Computed values

- Ba3Hf2O7 (I4/mmm, tetragonal), Cl at the O position, 4e site (0, 0, 0.31): HSE charge-state transition level (1+/0) referenced to the VBM 5.19 eV, charge-state transition level (1+/0) under the CBM 0.00 eV
- Ba2Ca3Al5Sn (P-6m2, hexagonal): r²SCAN interband contribution to ε2 at 3 eV 12, interband contribution to ε2 at 5 eV 4.9
- MgMn4Cr2O12 (C2): r2SCAN+U+rVV10 calculated band gap 1.45 eV
- Hf2Ir (I4/mcm): r²SCAN Hf 5d orbital occupancy per atom 3.0, EF-referenced center of mass of the occupied Hf 5d partial DOS -2.31 eV, Ir 5d orbital occupancy per atom 7.9, EF-referenced center of mass of the occupied Ir 5d partial DOS -3.65 eV
- pre-perovskite PbTiO3 (I4/m), at 300 K: r²SCAN κL 1.7 W/(m K), isotopically pure κph 1.7 W/(m K), lattice thermal conductivity at a crystallite size of 100 nm 1.5 W/(m K), phonon thermal diffusivity 0.76 mm²/s, volumetric heat capacity at constant volume 2.25 MJ/(m³ K), anharmonic phonon line width in % of frequency (heat-capacity-weighted average) 4.8; vs experimental value: PbTiO3 (P4mm): thermal conductivity 2 W/(m K) (single crystal)
- Fe4O5 (Cmcm, orthorhombic): GGA-PBEsol m_spin(Fe) 3.33 μB, m_spin(O) 0.15 μB
- Sc4TiTa3N8 (R-3m, rhombohedral): r²SCAN bulk modulus 273 GPa
- HfZrN (P3m1): r²SCAN calculated band gap 0.00 eV